rVV10 predicts that Pb2Sn2Se3Te (space group No. 38) has a volume of the conventional unit cell of 485.2 Å³ and a number of formula units Z of 2.

r²SCAN gives Ta2Co (space group No. 140) a volume of the conventional unit cell of 183.6 Å³, a number of atoms in the cell of 12 and a volume per atom of 15.30 Å³.

vdW-DF-cx gives HoAu3 (space group No. 59) a volume of the conventional unit cell of 152.1 Å³, a number of formula units Z of 2 and a volume per atom of 19.01 Å³.

r2SCAN+rVV10 gives Dy4SnTe3 (space group No. 166) a volume of the conventional unit cell (hexagonal axes) of 695.8 Å³ and a number of formula units Z of 3.